First-principles data

[r²SCAN+rVV10] MoTi2As5 (space group Cm): cell volume (Z = 4) = 560.3 Å³
[r²SCAN] Mg2Ti4CN (space group P-3m1): cell volume = 120.3 Å³, number of formula units Z = 1